Compound	Symmetry	System	Method	Remark	Surface energy σ [J/m2]
(01-12)-oriented Ra3PbO surface	R-3, No. 148	-	r²SCAN	perhaps lowered by a distortion	0.13
TaTe2	P63/mmc	(0001) surface	LDA	-	0.17
(0 1 0)-oriented Cs3Ag surface	Cmcm, No. 63	-	r²SCAN	-	0.10
(1 0 0)-oriented spinel MgAl2S4 surface	-	-	r²SCAN	-	0.52
(1 0 1)-oriented distorted infinite-layer CaFeO2 surface	-	outermost layer O, subsurface Fe	r2SCAN+U	-	0.96
(0 0 1)-oriented Rb2O2 surface	Immm, No. 71	-	r²SCAN	-	0.32
(0 0 1)-oriented RbSc2ThTe2 surface	P4/mmm, No. 123	-	r²SCAN	-	0.27
(11-20)-oriented CaCu2As2 surface	P-3m1, No. 164	4.0 Å film	PET-OMAD-S (machine-learned potential)	-	0.70